Computed values

2H-GaAs / GFN1-xTB (tight binding) / volume of the unit cell (4 atoms) 96.27 Å³
Al$_6$P$_5$Sb [C2, monoclinic] / HSE / unit cell volume (24 atoms) 522.7 Å³ / volume per atom 21.78 Å³
In$_2$GaSe$_2$S [P3m1, trigonal] / rev-vdW-DF2 / conventional cell volume 324.6 Å³ / number of atoms in the cell 12
LaS2 [P4/nmm] / GGA-PBEsol / conventional cell volume 130.2 Å³ / number of formula units Z 2 / volume per atom 21.71 Å³
LaTa$_3$O$_9$ [C2/m, monoclinic] / SevenNet-0 (machine-learned potential) / conventional cell volume (52 atoms) 749.6 Å³ / volume per atom 14.42 Å³
Sc$_4$AgS$_2$ [Cmcm, orthorhombic] / r²SCAN / volume of the unit cell (28 atoms) 557.2 Å³ / volume per atom 19.90 Å³
La$_{24}$BiIn$_7$O$_{48}$ [Cm, monoclinic] / HSEsol / cell volume (Z = 2) 2565 Å³
NH$_4$Cu(HSeO$_3$)$_2$Cl [P2$_1$2$_1$2$_1$, orthorhombic] / r2SCAN+U / unit-cell volume (68 atoms) 790.8 Å³